Formula  Symmetry  Theory  Result
tetragonal ZrNb2N  P4/nmm  r2SCAN+SOC  conventional cell volume 123.0 Å³; number of atoms in the cell 8
orthorhombic Zr4Zn3Ga11  Pmmm  DFT (PBE)  unit-cell volume (Z = 1) 315.0 Å³; volume per atom 17.50 Å³
CaCu5-type SrPt5  -  DFT (PBEsol)  unit cell volume (6 atoms) 109.9 Å³
cubic Zr4Bi3  I-43d  r2SCAN meta-GGA  unit cell volume (Z = 4) 687.1 Å³
rhombohedral ordered InAl0.5Ga0.5O3  R3  DFT (PBEsol)  volume of the unit cell (hexagonal axes, 30 atoms) 318.7 Å³
B2 YMg  Pm-3m  DFT (PBE)  volume of the unit cell 56.22 Å³; number of atoms in the cell 2; volume per atom 28.11 Å³
CsCl-type LiPb  -  DFT (PBEsol)  cell volume V (2 atoms) 43.25 Å³
rhombohedral Mg7S2Se2Te3  R3m  r2SCAN meta-GGA  unit cell volume (hexagonal axes, 42 atoms) 1181 Å³
orthorhombic La2ZrS5  Pnma  DFT (PBE)  volume of the conventional unit cell 709.4 Å³; number of atoms in the cell 32; volume per atom 22.17 Å³
HgO  R3m  r2SCAN meta-GGA  volume of the conventional unit cell (hexagonal axes) 519.4 Å³; number of formula units Z 15
SrSi2-type BaSi2  -  PET-OMAD-S (machine-learned potential)  cell volume V (12 atoms) 297.4 Å³
hexagonal CaAgAs  P-62m  r2SCAN meta-GGA  unit cell volume (Z = 3) 192.0 Å³
monoclinic HfCrS2Te2  P2/m  rev-vdW-DF2  cell volume 139.5 Å³; number of formula units Z 1
hcp Re  P6_3/mmc  revPBE+D3  volume of the conventional unit cell 29.08 Å³; number of atoms in the cell 2; volume per atom 14.54 Å³
AuPd2  P-3m1  EAM (force field)  volume of the conventional unit cell 46.45 Å³; number of formula units Z 1; volume per atom 15.48 Å³
Sr2Ir3O8  R-3m  DFT (PBEsol)  cell volume (hexagonal axes) 540.7 Å³; number of atoms in the cell 39